DFT results

According to WC, Sc2ZrGaN [P4/mmm] has a cell volume V of 82.45 Å³ and a number of atoms in the cell of 5. According to r2SCAN, AlTaNi₂ [P4/mmm] has a cell volume V of 51.40 Å³ and a number of formula units Z of 1. According to LDA, rock-salt LaAs [Fm-3m] has a cell volume V (Z = 4) of 223.3 Å³ and a volume per atom of 27.91 Å³. According to r2SCAN+SOC, GaAl2BAs4 [Pm] has a cell volume V of 162.9 Å³ and a number of formula units Z of 1.